formula & space group & method & N(E) within ~0.4 eV of E$_F$ [states/eV per atom] \\
\hline
LaAg2Si2 & I4/mmm & SOGGA & 0.274 \\